According to r²SCAN, As$_{4}$Ca$_{2}$TiZr (P2/m, #10) has a shear modulus of 49.3 GPa, a Young's modulus of 122 GPa, a Poisson ratio of 0.24, a density of 4.86 g/cm³, a hydrostatic bulk modulus of 77.0 GPa and a universal anisotropy index of 0.77.